First-principles data

r²SCAN gives largely disordered Y on amorphous ZrO2 (remark: a learned potential made the glass; this method failed its lab check) an effective work function of 3.340 eV.
r²SCAN predicts that crystalline MoZr on amorphous Al2O3 with 4.5 O/nm² between them (remark: a learned potential made the glass; this method failed its lab check) has an effective work function of 3.868 eV.